Calculated properties

At the HSE06 with spin–orbit coupling level, free carriers (electrons) in Bi1 O6 Pd1 Sb1 (space group P312, trigonal) shows a 600 K Seebeck coefficient when doped to 1e+18 carriers per cubic centimeter of -492 μV/K, a 600 K Seebeck coefficient when doped to 1e+19 carriers per cubic centimeter of -296 μV/K, a 600 K Seebeck coefficient when doped to 1e+20 carriers per cubic centimeter of -126 μV/K and a 600 K Seebeck coefficient when doped to 1e+21 carriers per cubic centimeter of -62 μV/K.
According to DFT (r2SCAN), F2 H1 Mg1 Rb1 (space group P4/mmm, tetragonal) has an n-type DOS effective mass of 0.95 m₀, a conduction band effective density of states Nc at 300 K of 2.3e+19 cm^-3, a ΔE to next CB of 2.85 eV, an effective hole mass of 2.3 m₀, a m*_DOS,h of 6.3 m₀ and a valence band effective density of states Nv at 300 K of 4e+20 cm^-3.
At the DFT (r2SCAN) level, B1 La2 Pt6 Zn1 (space group R-3m, rhombohedral) shows a bare conduction-electron plasma energy Ep of 3.10 eV, a lowest principal unscreened plasma frequency of 2.44 eV, a lowest plasmon excitation energy of 12.46 eV, a solar absorptance of an opaque sample of 46 %, a luminous transmittance of a 10 nm thick film of 20 % and a hyperbolic bandwidth of 0.00 eV.
At the r2SCAN shifted to the HSE06 gap level, Cu4 Mn1 S7 Si2 (space group C2, monoclinic) shows a calculated optical absorption onset relative to Eg of 0.03 eV, an optical absorption edge at 10 μm⁻¹ (direct transitions only) of 3.35 eV, an α_dir(589 nm) of 0.00 per μm and an ideal solar cell efficiency for a 0.5 μm thick absorber with direct absorption only of 7.9 %.
At the DFT (r2SCAN) level, Ge3 Rh1 Y2 (space group Pmm2, orthorhombic) shows a volume-specific absorption cross-section σ_abs/V of a small sphere in H₂O (400–700 nm) of 17 μm²/μm³ and a volume-specific absorption cross-section σ_abs/V of a small sphere in H₂O (700–1350 nm) of 5.1 μm²/μm³.
At the DFT (r2SCAN) level, F6 Pu1 Sc1 (space group Fm-3m, cubic) shows a local magnetic moment on Pu of 4.39 μ_B.
At the mBEEF level, Cs2NaScCl6 double perovskite (space group Fm-3m, cubic) (-2% biaxial strain in the (001) plane) shows a mean atomic volume of 29.2 Å3/atom.
According to DFT (r2SCAN), Ni1 Si2 Ta2 (space group C2/m, monoclinic) has an average QTAIM atomic volume of Ta of 14.3 Å3, an average QTAIM atomic volume of Ni of 12.8 Å3 and an average QTAIM atomic volume of Si of 14.2 Å3.
At the DFT (r2SCAN) level, Hf3 Pd3 Sb4 (space group I-43d, cubic) shows an elastic tensor component C11 of 201 GPa, an elastic tensor component C12 of 92.1 GPa and an elastic tensor component C44 of 47.2 GPa.
According to DFT (r2SCAN), Co3 Fe2 Mn1 (space group P4/mmm, tetragonal) has a lowest zone-centre optic mode frequency (negative when imaginary) of 157.6 cm⁻¹.
At the DFT (r2SCAN) level, O1 Pt1 Ti3 (space group I4/mcm, tetragonal) shows an elastic tensor component C11 of 286 GPa, an elastic tensor component C13 of 158 GPa, an elastic tensor component C33 of 226 GPa and an elastic tensor component C66 of 99.5 GPa.
According to r2SCAN+rVV10, Au1 Cs1 Mg1 S2 (space group Cmme, orthorhombic) has a formation energy of -1.22 eV/atom.